Simulation summary

C2H5KN3O4PS (space group P-1), neutral N vacancy, site 2i at 0.22 0.64 0.45, N-rich / r²SCAN+rVV10 / energy of formation: 2.57 eV